First-principles data

## TlCsBr3 [Fm-3m]
r²SCAN results
total magnetic moment: 0.00 μB per formula unit

## YS2 [P21/c]
PBE results
total magnetic moment: 0.00 μB per formula unit

## MoMnP2 [P63/mmc]
r²SCAN results
total magnetic moment: 0.00 μB per formula unit

## CoNbY [P-62m]
r²SCAN results
total magnetic moment: 0.13 μB per formula unit

## scheelite-type HfGeO4
HSE06 results
total magnetic moment: 0.00 μB per formula unit

## TaTl3S4 [Pmn2_1]
r²SCAN results
total magnetic moment: 0.00 μB per formula unit

## Na2CdS2 [P-4m2]
r²SCAN results
total magnetic moment: 0.00 μB per formula unit

## ReBe2O5F [P-1]
r2SCAN+rVV10 results
total magnetic moment: 0.00 μB per formula unit